DFT results

- Cu2P3Zr2 in C2/m: DFT-r2SCAN mean atoms-in-molecules (AIM) charge on Zr 1.72 e, mean atoms-in-molecules (AIM) charge on Cu 0.18 e, mean atoms-in-molecules (AIM) charge on P -1.26 e
- Ni6AlB3 in Cmc21: DFT-r2SCAN mean atoms-in-molecules (AIM) charge on Ni -0.15 e, mean atoms-in-molecules (AIM) charge on Al 2.08 e, mean atoms-in-molecules (AIM) charge on B -0.40 e
- Ir5MnTi4 in P4/mmm: DFT-r2SCAN mean atoms-in-molecules (AIM) charge on Ti 1.58 e, mean atoms-in-molecules (AIM) charge on Mn 0.88 e, mean atoms-in-molecules (AIM) charge on Ir -1.44 e
- BaHTe in R3m: r2SCAN+rVV10 mean atoms-in-molecules (AIM) charge on Ba 1.41 e, mean atoms-in-molecules (AIM) charge on H -0.04 e, mean atoms-in-molecules (AIM) charge on Te -1.37 e